{"compound": "aluminum chromium titanium oxide (AlCrTiO6)", "space_group": "P42nm", "method": "r2SCAN+U", "mean atomic volume [Å^3/atom]": 9.5}
{"compound": "Ta6MnIn", "space_group": "Pm-3", "method": "r2SCAN", "N(EF) [per eV per atom]": 0.62}
{"compound": "Mn4Ge2CN", "space_group": "P-3m1", "method": "r2SCAN", "net spin moment [Bohr magnetons per atom]": 0.00}
{"compound": "Ca3ZnPu2N6", "space_group": "C2/m", "method": "r2SCAN shifted to the HSE06 gap", "direct contribution to the absorption coefficient at 589 nm [per μm]": 0.00}
{"compound": "TiO2", "space_group": "Pbcn", "method": "r2SCAN", "modulus of rigidity (G) [GPa]": 110, "Young's modulus [GPa]": 280, "Poisson's coefficient ν": 0.28, "calculated density [g cm⁻³]": 4.28, "B [GPa]": 207, "universal anisotropy index A^U": 0.30, "observed": "TiO2 (phase not stated): bulk modulus 214 GPa (adiabatic); TiO2 (rutile, P42/mnm): shear modulus 111 GPa, Young's modulus 283 GPa (ceramic), Poisson's ratio 0.27 (ceramic, fully dense), density 4.1 g/cm³ (powder)"}
{"compound": "iron cobalt germanide (Fe5CoGe6)", "space_group": "P2/m", "method": "r2SCAN", "bulk modulus B [GPa]": 124}
{"compound": "zinc selenite (ZnSeO3)", "space_group": "P21/c", "system": "at 600 K", "method": "r2SCAN", "ω at 50% κph accumulation [1/cm]": 42, "ω at 90% κph accumulation [1/cm]": 207}
{"compound": "MgAl2O4(111) on top of ZrCl2(0001)", "method": "r2SCAN+rVV10 with HSE06 band edges", "Ev(film) - Ev(substrate) [eV]": -0.90, "Ec(film) - Ec(substrate) [eV]": 5.00}
{"compound": "Sr-Ir-Ga compound Sr3Ir7Ga2", "space_group": "R-3m", "method": "r2SCAN", "remark": "metallic, and in good metals electrons carry most of the heat", "Pugh ratio (K/G)": 2.41, "longitudinal elastic wave velocity (vl) [km/s]": 4.40, "transverse speed of sound [km/s]": 2.28, "Debye sound velocity vD [km/s]": 2.55, "Debye temp. [K]": 288, "minimum lattice contribution to the thermal conductivity [W/m·K]": 0.72}
{"compound": "Ba-Ag-In compound Ba6Ag5In", "space_group": "Immm", "method": "r2SCAN", "reflectance at a wavelength of 450 nm [%]": 50, "reflectance at a wavelength of 550 nm [%]": 34, "reflectance at a wavelength of 633 nm [%]": 28, "reflectance at a wavelength of 650 nm [%]": 31}
{"compound": "Ni(111) deposited on Nb2AlC(0001)", "method": "r2SCAN+rVV10", "work of separation per unit area [J m⁻²]": 5.42, "shortest interfacial contact distance [Å]": 2.44, "contact potential difference (CPD) [eV]": 0.352}
{"compound": "Fe4SbAs", "space_group": "Imma", "method": "r2SCAN+SOC", "net spin moment [Bohr magnetons per atom]": 1.81}
{"compound": "tungsten aluminum selenide (WAlSe4)", "space_group": "C2/m", "method": "PET-MAD-S 1.6 (machine-learned potential)", "bulk modulus B [GPa]": 60}
{"compound": "Mg-Ag-Ga compound MgAg4Ga4", "space_group": "C2/m", "method": "r2SCAN", "elastic stiffness constant C55 [GPa]": 17.1, "elastic stiffness constant C66 [GPa]": 16.7, "elastic stiffness constant C25 [GPa]": 9.0, "elastic stiffness constant C35 [GPa]": -5.9, "elastic stiffness constant C46 [GPa]": 5.0}
{"compound": "AgCrSnS3", "space_group": "Cmcm", "method": "r2SCAN", "spin wave (SW) bandwidth WSW [meV]": 41}
{"compound": "Ag5SeF2", "space_group": "Cm", "method": "r2SCAN", "light transmittance τv of a 10 nm layer [%]": 48, "spectral width of the hyperbolic regime [eV]": 0.30, "mean imaginary part of the interband dielectric function from 800 to 2500 nm": 2.0}
{"compound": "wurtz-stannite Cu2FeSiSe4", "method": "r2SCAN", "absorption length at 30.4 nm (TDDFT) [nm]": 56.7, "absorption length at 58.4 nm (TDDFT) [nm]": 18.3, "TDDFT reflectance at 30.4 nm [%]": 0.23, "TDDFT reflectance at 58.4 nm [%]": 6.3}
{"compound": "silver zinc tungsten oxide (AgZn2WO6)", "space_group": "P1", "method": "r2SCAN", "mean atomic volume [Å^3/atom]": 12.2}
{"compound": "Sn2AsSe", "space_group": "R-3m", "method": "r2SCAN+rVV10", "N(EF) including spin-orbit coupling [per eV per atom]": 0.52}
{"compound": "C3H10CaCl2N2O4", "space_group": "P-1", "method": "r2SCAN+rVV10", "modulus of rigidity (G) [GPa]": 8.3, "Young's modulus [GPa]": 22.0, "Poisson's coefficient ν": 0.32, "calculated density [g cm⁻³]": 1.73, "B [GPa]": 18.2, "universal anisotropy index A^U": 4.4}
{"compound": "Ba-Ca-Ga compound Ba3CaGa3", "space_group": "P63/mmc", "method": "r2SCAN", "RMS Fermi velocity vF,rms [10⁵ m/s]": 2.64, "ħω_p,a [eV]": 1.89, "b-axis plasma frequency [eV]": 1.89, "ωp (E ∥ c) [eV]": 1.61}
{"compound": "Ag2InBS4", "space_group": "I-4", "method": "r2SCAN", "remark": "signs depend on the cell's orientation", "piezoelectric matrix element e14 (stress-charge form) [C/m2]": 0.45, "piezoelectric matrix element e15 (stress-charge form) [C/m2]": -0.05, "piezoelectric matrix element e31 (stress-charge form) [C/m2]": -0.15, "piezoelectric matrix element e36 (stress-charge form) [C/m2]": 0.08}
{"compound": "In2AlGaB2N6", "space_group": "P1", "system": "at 3 GPa", "method": "TASK", "calculated minimum direct band gap [eV]": 3.030}
{"compound": "Ca2AsPO7", "space_group": "Cm", "method": "r2SCAN", "band gap pressure coefficient [meV/GPa]": 59.0, "calculated ∂Eg/∂(ln V) [eV]": -4.94, "calculated logarithmic volume derivative of the minimum direct bandgap [eV]": -4.95, "B [GPa]": 83.7}